Computed values

- InGaThCl6 (P-31c): r2SCAN+rVV10 in-plane (ab) electron effective mass 45 m0, electron mass parallel to the c-axis 21 m0
- Ca2Pd4Ga3Al (P-4m2): r2SCAN absolute value of the nuclear quadrupole coupling constant of aluminum 4.99 MHz, max. NQR freq. (Al) 1.50 MHz
- trigonal Mg5BaAs4 (P-3m1), arsenic self-interstitial: HSE06 (−1/+1) level relative to the valence band maximum 0.72 eV, (−1/+1) level's depth below the conduction band minimum 0.67 eV
- triclinic ordered Ge0.1875Si0.8125 (P1): r2SCAN maximum longitudinal piezoelectric stress coefficient 0.00 C m⁻², maximum longitudinal piezoelectric strain constant 0.0 pC/N, highest shear-mode piezoelectric charge coefficient 0.0 pC/N, magnitude of dh 0.0 pC/N, largest longitudinal piezoelectric voltage constant 0.2 mV m/N, maximum thickness-mode electromechanical coupling coefficient k_t² 0.0 %
- monoclinic ScNi2Na3O6 (C2/m): r2SCAN+U magnetic moment per atom 0.00 Bohr magnetons per atom
- BaSn2Bi (Cm): r2SCAN+rVV10 shear modulus μ 15.8 GPa, modulus of elasticity 41.1 GPa, Poisson's ratio ν 0.30, density ρ 7.47 g/cm3, bulk modulus under hydrostatic loading 33.8 GPa, Ranganathan–Ostoja-Starzewski anisotropy index 0.45
- hexagonal Mo5Ge3C (P6_3/mcm): r2SCAN molybdenum phonon band centre 180 1/cm, germanium phonon band centre 201 1/cm, carbon phonon band centre 545 1/cm
- Sr2GaSbO6 (I4/m), Ga vacancy: r2SCAN with HSE06 band edges zero-phonon energy for electron capture at a centre of charge -2 1.70 eV, reorganization energy for electron capture by the q = -2 defect 1.34 eV, mean phonon energy ħω for electron capture at q = -2 52 meV, lower limit on the Huang–Rhys factor for electron capture by a center of charge -2 26.0, classical energy barrier to non-radiative electron capture by the defect in charge state -2 0.02 eV
- monoclinic BaAs2S4 (Cc): r2SCAN+rVV10 shifted to the HSE06 gap direct-transition absorption onset at α = 1 × 10⁴ cm⁻¹ 2.91 eV, calculated absorption onset energy minus bandgap 0.10 eV, direct-transition absorption onset at α = 10 × 10⁴ cm⁻¹ 3.24 eV, absorption coefficient at 589 nm from direct transitions 0.00 per μm, photovoltaic efficiency limit of a 0.5 μm film from direct optical transitions 5.5 %
- rhombohedral In2Sb2S3Se3 (R3m), using the Bi2Sb2S3Se3 cell parameters: rVV10 (remark: without LO-TO splitting) highest-frequency Γ mode without LO–TO splitting 239 1/cm
- rhombohedral Au2GeSb (R-3m): r2SCAN Vzz at the Ge nucleus 4.35 ×10²¹ V/m², quadrupole asymmetry parameter for germanium 0.00, absolute value of the nuclear quadrupole coupling constant of germanium 20.6 MHz, max. NQR freq. (Ge) 3.44 MHz, Vzz at the Sb nucleus -3.24 ×10²¹ V/m², quadrupole asymmetry parameter for antimony 0.00
- tetragonal SnAlLa (I4_1md): r2SCAN Drude plasma energy ħΩ_p 1.32 eV, Fermi velocity vF (rms) 3.97 ×10⁵ m/s, ρ0λ product 124 ×10⁻¹⁶ Ω m², ωp,min 1.21 eV, largest principal plasma frequency 1.37 eV, figure of merit ρλ along the optimal transport axis 118 ×10⁻¹⁶ Ω m²
- M-fergusonite lutetium orthoniobate, (001) biaxial strain, ε = +4.5%: r2SCAN onset energy of strong light absorption (abs. coeff. 10/μm) 4.755 eV, reflectance R at λ = 589 nm 14.93 %, refractive index at a wavelength of 589 nm 2.260, optical constant k at λ = 589 nm 0.000, refractive index at a wavelength of 193 nm 2.556, optical constant k at λ = 193 nm 0.769
- hexagonal InY2 (P6_3/mmc): r2SCAN density of states at the Fermi level 0.82 per eV per atom
- tetragonal Ga5CoLu (P4/mmm): r2SCAN 4s-projected electron count per Ga site in the occupied bands 1.0, gallium 4s band centre (filled states only, Fermi level at zero) -6.79 eV, 4p-projected electron count per Ga site in the occupied bands 2.0, gallium 4p band centre (filled states only, Fermi level at zero) -3.93 eV
- monoclinic Sc10O6Se9 (C2/m), (132) face: r2SCAN+rVV10 E_vac − E_VBM 5.34 eV
- monoclinic VZrS4 (Pc): OFR2 magnetic moment per atom 0.17 Bohr magnetons per atom
- BaAg5Ga2 (Immm): r2SCAN reflectance (λ = 450 nm) 61 %, reflectance (λ = 550 nm) 74 %, reflectance (λ = 633 nm) 76 %, reflectance (λ = 650 nm) 75 %
- orthorhombic ordered Sn0.75Ge0.25O2 (Immm): r2SCAN r²SCAN fraction of the positive part of CTE(300 K) compensated by modes with γi < 0 5 %, mean linear thermal expansion coefficient at 300 K within the full quasi-harmonic approximation (r2SCAN) 4.5 ×10⁻⁶ K⁻¹, maximum directional CTE α_max (r2SCAN, 300 K) 5.2 ×10⁻⁶ K⁻¹, lowest linear thermal expansion coefficient in any direction at 300 K (r2SCAN) 3.5 ×10⁻⁶ K⁻¹, thermal expansion coefficient along the axis of lowest expansion at 300 K calculated with r2SCAN 3.5 ×10⁻⁶ K⁻¹
- tetragonal silver antimony ditelluride (I4_1/amd), germanium on the antimony site, sublattice concentration 1/8: HSE06 calculated energy separation between the highest filled and lowest empty states 0.000 eV
- hexagonal InHf2N (P6_3/mmc): r2SCAN bare Drude plasma energy 4.11 eV, smallest principal Drude plasma energy ħω_p 3.86 eV, lowest plasmon frequency 14.35 eV, percentage of solar radiation absorbed by an opaque slab 45 %, daylight transmission at 10 nm thickness 19 %, hyperbolic bandwidth 0.00 eV
- monoclinic Hf3Ba2O8 (C2/m), oxygen self-interstitial, Δμ at the growth limit of lowest defect ΔHf: r2SCAN with HSE06 band edges (remark: further charges may be stable) defect formation energy ΔHD,q (q = 0, EF = EV) 1.70 eV, defect formation energy ΔHD,q (q = -1, EF = EV) 4.11 eV, defect formation energy ΔHD,q (q = -2, EF = EV) 7.22 eV
- trigonal PdNbTi (P-3m1): r2SCAN orbital-resolved DOS at EF for Ti 3d (eV⁻¹ per Ti atom) 1.05, orbital-resolved DOS at EF for Nb 4d (eV⁻¹ per Nb atom) 0.77, orbital-resolved DOS at EF for Pd 4d (eV⁻¹ per Pd atom) 0.23
- tetragonal SnIrCa (P4/nmm): r2SCAN+rVV10 magnetic moment per atom 0.00 Bohr magnetons per atom
- tetragonal Al3NiRu4Ti2 (P4mm): r2SCAN electrical resistivity at 300 K 21.2 μΩ-cm
- tetragonal SnAlRu2 (P4/mmm): r2SCAN average Bader volume of Ru 19.5 Å3, average Bader volume of Al 5.6 Å3, average Bader volume of Sn 14.4 Å3
- F-43m BN(100) on Fm-3m CaO(100), fit 2: r2SCAN+rVV10 work of separation W_sep 1.60 J m-2, shortest interatomic distance across the interface 1.43 Å, dipole-induced potential shift at the interface 3.60 eV
- orthorhombic NiPbTl2F6 (Pmmn): r2SCAN+U me* (DOS) 1.9 m0, 300 K effective density of conduction-band states NC 6.4e+19 cm^-3, energy distance to the next-lowest conduction band with the same spin orientation 0.00 eV, hole mass 1.9 m0, valence band DOS mass 2.0 m0, effective density of states for holes at T = 300 K 7e+19 cm^-3
- BaGaAlSe4 (P4/nbm), +1.5% biaxial strain in the (001) plane: PBEsol lowest zone-center optical phonon frequency (negative if imaginary) 33.34 1/cm
- tetragonal Sn2Ag2Sr (I4/mmm): r2SCAN B0 55 GPa
- monoclinic Cu2O5As (Pc): r2SCAN shear modulus μ 37.6 GPa, modulus of elasticity 96.0 GPa, Poisson's ratio ν 0.28, density ρ 4.75 g/cm3, bulk modulus under hydrostatic loading 67.9 GPa, Ranganathan–Ostoja-Starzewski anisotropy index 0.37
- monoclinic MnMgSi2O6 (C2/c): r2SCAN+U calculated band gap 3.53 eV